Computed values

| Compound | Space group | Theory | Result |
|---|---|---|---|
| rhombohedral NpPo | #166 | r2SCAN+rVV10 | states at the Fermi level per eV per atom of its element (Np 6d) 0.81; states at the Fermi level per eV per atom of its element (Np 5f) 0.86; states at the Fermi level per eV per atom of its element (Po 6p) 0.073 |
| orthorhombic Ag₄BaLa | #47 | r2SCAN meta-GGA | colour CIELAB (L*) 82; colour CIELAB (a*) -2; colour CIELAB (b*) 13; colour CIELAB (C*) 13 |